First-principles data

r²SCAN predicts that triclinic Al2Au7Cu3 (P-1, #2) has a calculated band gap of 0.0 eV.